Calculated properties

ZrVS4 (space group P2/m)
functional: PBEsol+DMFT
γ: 24.000 mJ/(mol K²)

Ru2Ge (space group P63/mmc)
functional: PBEsol+DMFT
γ: 17.697 mJ/(mol K²)

FeAl (space group Imma), +3% biaxial strain in the (001) plane
functional: PBEsol+DMFT
γ: 35.66 mJ/(mol K²)

VSn2Se6 (space group P-31m, #162), isolated sheet, 1L nanosheet
functional: PBEsol+DMFT
γ: 11.808 mJ/(mol K²)

VW2GeSi5(100) surface (space group Fmm2, #42), 4.5 Å slab
functional: PBEsol+DMFT
γ: 12.834 mJ/(mol K²)

Ni2Ag3Cu2 (space group C2/m, #12)
functional: PBEsol+DMFT
γ: 12.663 mJ/(mol K²)

CaPdAuGa2 (space group I-4m2, #119)
functional: PBEsol+DMFT
γ: 4.870 mJ/(mol K²)

ZrMo3CN3 (space group P3m1), on the lattice of TiMo3CN3
functional: PBEsol+DMFT
γ: 7.216 mJ/(mol K²)

ScNbC2 (space group R-3m, #166), lattice fixed to that of TiNbC2
functional: PBEsol+DMFT
γ: 1.368 mJ/(mol K²)

MoGa (space group Cmcm, #63)
functional: PBEsol+DMFT
γ: 4.408 mJ/(mol K²)

CoAlGe (space group P4/nmm, #129)
functional: PBEsol+DMFT
γ: 5.250 mJ/(mol K²)

Nb2Au (space group Fmmm, #69)
functional: PBEsol+DMFT
γ: 5.859 mJ/(mol K²)

Mn2B (space group I4/mcm)
functional: PBEsol+DMFT
γ: 7.389 mJ/(mol K²)
experiment: Mn2B (phase not stated): Sommerfeld coefficient = 13.761 mJ/(mol K²)

Cr2Mn (space group Cmcm, #63), (010)-plane biaxial strain: -0.8%
functional: PBEsol+DMFT
γ: 13.149 mJ/(mol K²)

In4CuO7 (space group C2/m, #12)
functional: PBEsol+DMFT
γ: 4.22 mJ/(mol K²)

MoPtSe3Te (space group Cm, #8), P = 1.5 GPa
functional: PBEsol+DMFT
γ: 11.082 mJ/(mol K²)